CeTe3 [Cmcm, orthorhombic] by DFT-LDA (remark: in its own antiferromagnetic order) → magnetic moment 0.00 μB per formula unit
β'-Mo9O26 by r2SCAN+U → magnetic moment 0.00 μB per formula unit
Co4Ti3Mg [Im-3m, cubic] by DFT (r2SCAN) → magnetic moment 1.95 μB per formula unit
inverse Heusler Mn2CoAl [F-43m] by DFT (PBEsol) (remark: doubtful) → magnetic moment 2.00 μB per formula unit